{"compound": "tetragonal NiO6Sr2Te", "space_group": "P4/mcc, tetragonal", "method": "SevenNet-0 (machine-learned potential)", "remark": "not the ground state", "volume of the conventional unit cell (20 atoms) [Å³]": 261.3}
{"compound": "orthorhombic Cd2IP", "space_group": "Pna2_1, orthorhombic", "method": "DFT (r2SCAN)", "cell volume V (16 atoms) [Å³]": 517.1}
{"compound": "Nb3Si2", "space_group": "P4/mbm", "method": "N12", "conventional cell volume [Å³]": 157.8, "number of atoms in the cell": 10}
{"compound": "rhombohedral Ag2Ba2C3S3", "space_group": "R-3m, rhombohedral", "method": "r2SCAN+rVV10", "unit-cell volume (hexagonal axes) [Å³]": 1249, "number of atoms in the cell": 60}
{"compound": "rhombohedral CaLa2IrO6 (calcium lanthanum iridium oxide)", "space_group": "R-3, rhombohedral", "method": "DFT (PBEsol)", "unit cell volume (hexagonal axes, 30 atoms) [Å³]": 404.9}
{"compound": "hcp Hf", "method": "DFT (PBE)", "unit cell volume [Å³]": 45.67, "number of atoms in the cell": 2, "volume per atom [Å³]": 22.84}
{"compound": "1T-NbS2", "method": "HSE06+D3(BJ)", "cell volume (Z = 1) [Å³]": 53.26}
{"compound": "rhombohedral BiFeO3", "space_group": "R3c, rhombohedral", "method": "CHGNet 0.3.0 (machine-learned potential)", "volume of the unit cell (hexagonal axes, Z = 6) [Å³]": 385.1}
{"compound": "ferruccite (NaBF4)", "space_group": "Cmcm", "method": "SevenNet-0+D3(BJ) (machine-learned potential)", "unit cell volume [Å³]": 286.9, "number of formula units Z": 4, "volume per atom [Å³]": 11.96}
{"compound": "orthorhombic Ta4CuPtAl4 intermetallic", "space_group": "Amm2, orthorhombic", "method": "HSE12", "cell volume [Å³]": 315.1, "number of formula units Z": 2}
{"compound": "perovskite MnO3Tb", "method": "r2SCAN+D3", "unit-cell volume (20 atoms) [Å³]": 224.8}
{"compound": "Y6VO12", "space_group": "R-3", "method": "DFT (r2SCAN)", "unit-cell volume (hexagonal axes) [Å³]": 748.4, "number of formula units Z": 3}
{"compound": "Pb2SnSiP4", "space_group": "I-4", "method": "SCAN+rVV10", "volume of the conventional unit cell [Å³]": 393.5, "number of formula units Z": 2}
{"compound": "CdPbSn", "space_group": "Fmmm", "method": "DFT (PBEsol)", "unit cell volume (24 atoms) [Å³]": 631.8, "volume per atom [Å³]": 26.33}
{"compound": "monoclinic InGa5N6 (indium gallium nitride)", "space_group": "Cm, monoclinic", "method": "MACE-MPA-0 (machine-learned potential)", "cell volume V [Å³]": 294.9, "number of atoms in the cell": 24, "volume per atom [Å³]": 12.29}
{"compound": "hexagonal CaNi3O6 (calcium nickel oxide)", "space_group": "P6_3/m, hexagonal", "method": "r2SCAN+U", "unit cell volume (20 atoms) [Å³]": 233.6, "volume per atom [Å³]": 11.68}
{"compound": "Ba2Mg6Si2Ge", "space_group": "Cm", "method": "DFT (PBEsol)", "volume of the unit cell (Z = 4) [Å³]": 1115}
{"compound": "hexagonal Y2Re3In intermetallic", "space_group": "P6_3/mmc, hexagonal", "method": "DFT (r2SCAN)", "unit-cell volume [Å³]": 235.7, "number of atoms in the cell": 12}
{"compound": "triclinic Br8H2NpTl", "space_group": "P-1, triclinic", "method": "r2SCAN+rVV10", "unit cell volume (12 atoms) [Å³]": 377.6, "volume per atom [Å³]": 31.47}
{"compound": "orthorhombic La2AgAuSn4 intermetallic", "space_group": "Amm2, orthorhombic", "method": "SG4", "cell volume [Å³]": 396.8, "number of formula units Z": 2}
{"compound": "NiAs-type ScTe", "space_group": "P63/mmc", "method": "DFT (PBE)", "unit cell volume (4 atoms) [Å³]": 102.6, "volume per atom [Å³]": 25.65}
{"compound": "trigonal Cu3RbSSe", "space_group": "P3m1, trigonal", "method": "rev-vdW-DF2", "unit cell volume (6 atoms) [Å³]": 153.0, "volume per atom [Å³]": 25.51}
{"compound": "CuHfAs2", "space_group": "R-3m", "method": "DFT (PBEsol)", "unit cell volume (hexagonal axes, 12 atoms) [Å³]": 216.8}
{"compound": "hexagonal CrSe (chromium selenide)", "space_group": "P6_3/mmc, hexagonal", "method": "MS0", "volume of the conventional unit cell [Å³]": 76.60, "number of formula units Z": 2}
{"compound": "monoclinic GeSi4Sn3", "space_group": "P2, monoclinic", "method": "PET-OMat-S (machine-learned potential)", "volume of the unit cell (8 atoms) [Å³]": 209.5}
{"compound": "orthorhombic AsBePSn", "space_group": "I2_12_12_1, orthorhombic", "method": "hybrid DFT (HSE06)", "cell volume [Å³]": 333.9, "number of formula units Z": 4}
{"compound": "Y2CdZn", "space_group": "Pmma", "method": "DFT (PBEsol)", "conventional cell volume [Å³]": 187.6, "number of formula units Z": 2}
{"compound": "La6SbBi5", "space_group": "C2/m", "method": "PET-OMAD-S (machine-learned potential)", "remark": "doubtful: it relaxed to a cell whose proportions differ from the given one's by over 8%", "unit cell volume [Å³]": 853.0, "number of atoms in the cell": 24, "volume per atom [Å³]": 35.54}
{"compound": "monoclinic CHf6P2", "space_group": "P2_1/c, monoclinic", "method": "DFT (r2SCAN)", "volume of the conventional unit cell (18 atoms) [Å³]": 317.0, "volume per atom [Å³]": 17.61}
{"compound": "trigonal SrPtOsO6 (strontium platinum osmium oxide)", "space_group": "P312, trigonal", "method": "DFT (r2SCAN)", "unit cell volume [Å³]": 126.5, "number of atoms in the cell": 9}
{"compound": "tetragonal GeO4Si", "space_group": "I-4, tetragonal", "method": "SevenNet-0 (machine-learned potential)", "unit cell volume (12 atoms) [Å³]": 192.7}
{"compound": "MnCr2Se4", "space_group": "C2/m", "method": "DFT (r2SCAN)", "volume of the unit cell (14 atoms) [Å³]": 286.9}